Calculated properties

- hexagonal MnTiZr6 (P-6m2, No. 187): MACE-MPA-0 (machine-learned potential) (remark: without LO-TO splitting) maximum zone-center phonon frequency (no LO-TO splitting) 156 cm^-1
- triclinic C20H39N5O7 (P1, No. 1): r2SCAN+rVV10 splitting of the top two valence bands 0.07 eV
- Al0.6875In0.3125N/Ga0.75In0.25N on In0.375Ga0.625N(0001): HSE06 with spin–orbit coupling CBO (second layer − the first layer) -0.533 eV, calculated bandgap of the first layer 2.948 eV, calculated bandgap of the second layer 2.187 eV
- orthorhombic Ti2TaPt3 (Imma, No. 74): r²SCAN dNN(Ta–Ta) 2.77 Å, shortest Ti–Pt bond length 2.78 Å